First-principles data

| compound | space group | functional | result |
|---|---|---|---|
| CuIrNi$_{14}$ | Amm2 | r2SCAN meta-GGA | magnetization 0.71 T; spin polarization of the density of states at the Fermi level -72 % |
| BaBr$_8$MgSr$_2$ | P2/m | r2SCAN+rVV10 | E(VB) − E(VB−1) 0.06 eV |